Calculated properties

Crystal & Space group & Method & Remark & Result \\
\hline
HgGa$_{6}$GeAs$_{8}$ & #216 & r2SCAN+rVV10 & - & conventional cell volume 1493 Å³; number of atoms in the cell 64; volume per atom 23.33 Å³ \\
Au$_{2}$AgSn$_{4}$ & #166 & PBEsol & - & volume of the unit cell (hexagonal axes) 493.2 Å³; number of formula units Z 3 \\
CuHf$_{3}$N$_{4}$ & #221 & OFR2 & - & unit cell volume (8 atoms) 88.16 Å³; volume per atom 11.02 Å³ \\
SrTe$_{3}$ & #113 & r2SCAN+rVV10 & - & unit cell volume 264.1 Å³; number of atoms in the cell 8; volume per atom 33.01 Å³ \\
HfNbC2 & R-3m & PET-OMat-S (machine-learned potential) & - & unit cell volume (hexagonal axes, 12 atoms) 143.1 Å³ \\
Mg2Hg3S5 & Imm2 & PBEsol & - & unit-cell volume 484.3 Å³; number of atoms in the cell 20 \\
VSnSe$_{2}$S$_{2}$ & #156 & PBE+D3(BJ) & - & volume of the conventional unit cell 126.4 Å³; number of atoms in the cell 6 \\
SnGeSi4 & Cm & r²SCAN & - & unit cell volume (Z = 2) 271.3 Å³; volume per atom 22.61 Å³ \\
Nb2CSn MAX phase & P63/mmc & r²SCAN & - & unit-cell volume (Z = 2) 127.4 Å³ \\
In$_{2}$Al$_{5}$P$_{3}$As$_{4}$ & #160 & r2SCAN50 & - & conventional cell volume (hexagonal axes) 955.9 Å³; number of formula units Z 3; volume per atom 22.76 Å³ \\
wurtzite AlAs & - & PBEsol & doubtful & unit-cell volume (Z = 2) 91.83 Å³ \\
BeTe & #216 & PET-OMAD-S (machine-learned potential) & - & conventional cell volume (Z = 4) 177.0 Å³; volume per atom 22.13 Å³ \\
BaPtSn$_{3}$ & #42 & HSE06 & - & unit cell volume 538.4 Å³; number of atoms in the cell 20; volume per atom 26.92 Å³ \\
Mo$_{3}$Cr$_{13}$ & #38 & r²SCAN & - & cell volume (Z = 2) 431.4 Å³; volume per atom 13.48 Å³ \\
Pb6S5Te & C2/m & r²SCAN & - & unit cell volume 672.1 Å³; number of atoms in the cell 24; volume per atom 28.00 Å³ \\
HfZrSn$_{2}$S$_{8}$ & #10 & SCAN+rVV10 & - & unit cell volume 277.0 Å³; number of formula units Z 1 \\
TiAgAl$_{3}$ & #156 & PBEsol & - & volume of the unit cell 89.06 Å³; number of formula units Z 1 \\
Mn$_{3}$InC & #221 & r²SCAN & - & conventional cell volume 68.25 Å³; number of atoms in the cell 5 \\
VMo$_{2}$O$_{6}$ & #136 & r²SCAN & - & unit cell volume 191.0 Å³; number of formula units Z 2 \\
NaCa3TiO5 & C2/m & r²SCAN & - & cell volume V (Z = 4) 505.6 Å³ \\
MnNiBi & #216 & r²SCAN & - & cell volume V 222.5 Å³; number of formula units Z 4; volume per atom 18.54 Å³ \\
gamma-AgI & - & r²SCAN & - & volume of the unit cell (Z = 4) 284.6 Å³; volume per atom 35.58 Å³ \\
ordered PbS$_{0.8}$Se$_{0.2}$ & #12 & PBE & - & volume of the conventional unit cell (20 atoms) 551.3 Å³; volume per atom 27.56 Å³ \\
Ba3La3Cu6O14 & Fmm2 & r²SCAN & - & cell volume (Z = 4) 1413 Å³; volume per atom 13.59 Å³ \\
FeTeSe & #31 & PET-OMat-S (machine-learned potential) & - & unit-cell volume (6 atoms) 113.4 Å³ \\
CsBC3BrF9 & P213 & r²SCAN & - & unit cell volume (Z = 4) 953.4 Å³ \\
Fe$_{2}$Pt$_{3}$Ni$_{3}$ & #47 & EAM (force field) & - & unit-cell volume (8 atoms) 97.09 Å³; volume per atom 12.14 Å³ \\
GdNbO4 & C2/c & PBEsol & - & unit cell volume (Z = 4) 298.3 Å³ \\
Pd5In & Cmmm & HSE06 & - & unit cell volume (Z = 2) 187.5 Å³ \\
ThCu2In & Fm-3m & r²SCAN & - & volume of the conventional unit cell 314.1 Å³; number of formula units Z 4; volume per atom 19.63 Å³ \\
Sc$_{2}$SnSiSe$_{6}$ & #2 & r2SCAN+rVV10 & - & unit cell volume (20 atoms) 586.2 Å³ \\
Mn$_{2}$CoNi$_{12}$ & #12 & PBEsol & - & cell volume V 314.7 Å³; number of formula units Z 2; volume per atom 10.49 Å³ \\